First-principles data

cubic Sc4As3P (Pm-3m) by DFT (LDA) -> unit cell volume 150.8 Å³, number of atoms in the cell 8
hexagonal Hf3Pd2PtGa3 (P-6) by DFT (r2SCAN) -> unit cell volume (18 atoms) 307.6 Å³
tetragonal PdO (P42/mmc) by DFT (PBEsol) -> unit cell volume (4 atoms) 49.15 Å³, volume per atom 12.29 Å³
cubic CaGeTe2 (Fd-3m) by PET-OMat-S (machine-learned potential) -> unit cell volume (64 atoms) 1941 Å³
tetragonal Hf8NiAu3 (P4/mmm) by PET-OMat-S (machine-learned potential) -> unit cell volume (12 atoms) 238.8 Å³, volume per atom 19.90 Å³
AgPSe2 (P212121) by r2SCAN+rVV10 -> unit cell volume 408.3 Å³, number of atoms in the cell 16
FeS (P63/mmc) by DFT (PBEsol) -> unit cell volume (4 atoms) 47.36 Å³, volume per atom 11.84 Å³
tetragonal Ag2AlBS4 (I-4) by DFT (r2SCAN) -> unit cell volume (16 atoms) 298.2 Å³
orthorhombic Ca11La7Os2 (Amm2) by DFT (r2SCAN) -> unit cell volume (40 atoms) 1597 Å³
cubic BaTiO3 (Pm-3m) by DFT (LDA) -> unit cell volume (Z = 1) 61.02 Å³
orthorhombic NbF (Cmmm) by DFT (r2SCAN) -> unit cell volume (Z = 8) 237.0 Å³, volume per atom 14.81 Å³
tetragonal TiNb2Sn (P42/mmc) by r2SCAN+D3(BJ)-ATM+SOC -> unit cell volume 145.7 Å³, number of atoms in the cell 8, volume per atom 18.21 Å³
orthorhombic AgCuS (Pbcm) by r2SCANh -> unit cell volume (Z = 4) 236.5 Å³
rhombohedral CsCl3 (R-3m) by DFT (r2SCAN) -> unit cell volume (hexagonal axes) 387.9 Å³, number of formula units Z 3, volume per atom 32.33 Å³
tetragonal HfTe (I41md) by SCAN+rVV10 -> unit cell volume (8 atoms) 182.1 Å³, volume per atom 22.76 Å³
rock-salt ZrAs by DFT (LDA) -> unit cell volume (Z = 4) 154.1 Å³